Calculations on ordered Hf0.75Ti0.25Rh (P4/mmm, tetragonal) with DFT (r2SCAN) yield a formation energy of -0.84 eV/atom.
Calculations on Ti2NbRh (P4/mmm) with DFT (r2SCAN) yield a plasma frequency of 4.88 eV, a rms Fermi velocity of 3.73 ×10⁵ m/s, a resistivity times mean free path of 8.54 ×10⁻¹⁶ Ω m², a lowest plasma frequency of 3.42 eV, a highest plasma frequency of 5.47 eV and a resistivity times mean free path along best axis of 6.98 ×10⁻¹⁶ Ω m².
With DFT (r2SCAN), we obtain for LaRh6Ga12 (R-3m, rhombohedral) a mean interband ε2 from 800 to 2500 nm of 37.
With r2SCAN+rVV10, we obtain for amorphous Nb35Ta7Te58 oxide (remark: a learned potential made the glass) a mean Born charge (Nb) of 6.48 e, a mean Born charge (O) of -2.41 e, a mean Born charge (Ta) of 6.67 e and a mean Born charge (Te) of 4.48 e.
Calculations on La2IrZn (Amm2, orthorhombic) with DFT (r2SCAN) (remark: metallic, and in good metals electrons carry most of the heat) yield a bulk over shear modulus of 5.21, a longitudinal sound speed of 2.78 km/s, a transverse sound speed of 1.09 km/s, a mean sound speed of 1.23 km/s, a Debye temperature of 124 K and a minimum lattice thermal conductivity of 0.32 W/(m K).
With r2SCAN with spin–orbit coupling, we obtain for Sr3GeN3 (R-3, rhombohedral) (remark: The undoped crystal's own electrons and holes change the coefficient by 10 μV/K or more up to 10¹⁹ per cm³ at 600 K and up to 10²⁰ at 900 K, and the second set's often at heavier doping and lower temperature too. Those values, of which some even have their sign reversed, hang on the gap, and on giving electrons and holes the same relaxation time. r2SCAN usually makes a gap too narrow. HSE06 gives these bands a gap of 0.79 eV) a undoped carriers of each sign (300 K) of 1.3e+16 per cm³, a undoped carriers of each sign (600 K) of 2.3e+18 per cm³ and a undoped carriers of each sign (900 K) of 1.7e+19 per cm³.
With r2SCAN with spin–orbit coupling, we obtain for rock-salt SrTe a undoped conductivity over relaxation time (900 K) of 8.4e-05 ×10¹⁸ per Ω m s.
With DFT (r2SCAN), we obtain for LaMnRuAs2 (I-4m2, tetragonal) a largest spin moment within a sphere of 3.55 μB.